Formula; Space group; Method; Remark; Result
Al2NP; P-3m1; vdW-DF-cx; -; "cell volume 47.01 Å³; number of atoms in the cell 4"
NaGaGeSe2S2; C2; r²SCAN; -; "cell volume V 363.0 Å³; number of atoms in the cell 14"
Ti4Ag3O; P-3m1; r²SCAN; -; "conventional cell volume 123.0 Å³; number of formula units Z 1"
Zr3Ir6FeCo2; C2/m; r²SCAN; "not the ground state; doubtful: it relaxed to a cell whose proportions differ from the given one's by over 8%"; volume of the conventional unit cell (24 atoms) 366.2 Å³